{"formula": "Li4CaP2", "sg": "R-3m", "xc": "self-consistent phonons (a learned potential corrected by r2SCAN, on DFT's structure as the potential relaxed it when warm)", "temperature from which it is stable by SCPH in a potential corrected to r2SCAN [K]": 0.0, "anharmonicity σ, without zero-point motion, at 300 K by SCPH in a potential corrected to r2SCAN": 0.22, "static frequency of the softest mode that doubles the cell at 300 K by SCPH in a potential corrected to r2SCAN [cm⁻¹]": 75, "static frequency of the lowest optical mode at Γ at 300 K by SCPH in a potential corrected to r2SCAN [cm⁻¹]": 143, "lowest static frequency in the superlattice at 300 K by SCPH in a potential corrected to r2SCAN [cm⁻¹]": 75, "vibrational entropy at 300 K by SCPH in a potential corrected to r2SCAN [J/(mol K)]": 153.3}
{"formula": "La2TiO5", "sg": "Pnma", "xc": "self-consistent phonons (a learned potential corrected by r2SCAN, on DFT's structure as the potential relaxed it when warm)", "temperature from which it is stable by SCPH in a potential corrected to r2SCAN [K]": 0.0, "anharmonicity σ, without zero-point motion, at 300 K by SCPH in a potential corrected to r2SCAN": 0.23, "static frequency of the softest mode that doubles the cell at 300 K by SCPH in a potential corrected to r2SCAN [cm⁻¹]": 41, "static frequency of the lowest optical mode at Γ at 300 K by SCPH in a potential corrected to r2SCAN [cm⁻¹]": 52, "lowest static frequency in the superlattice at 300 K by SCPH in a potential corrected to r2SCAN [cm⁻¹]": 41, "vibrational entropy at 300 K by SCPH in a potential corrected to r2SCAN [J/(mol K)]": 175.2}
{"formula": "MgCd3Se4", "sg": "P-43m", "xc": "self-consistent phonons (a learned potential corrected by r2SCAN+rVV10, on DFT's structure as the potential relaxed it when warm)", "temperature from which it is stable by SCPH in a potential corrected to r2SCAN [K]": 0.0, "anharmonicity σ, without zero-point motion, at 300 K by SCPH in a potential corrected to r2SCAN": 0.26, "static frequency of the softest mode that doubles the cell at 300 K by SCPH in a potential corrected to r2SCAN [cm⁻¹]": 29, "static frequency of the lowest optical mode at Γ at 300 K by SCPH in a potential corrected to r2SCAN [cm⁻¹]": 39, "lowest static frequency in the superlattice at 300 K by SCPH in a potential corrected to r2SCAN [cm⁻¹]": 23, "vibrational entropy at 300 K by SCPH in a potential corrected to r2SCAN [J/(mol K)]": 321.6}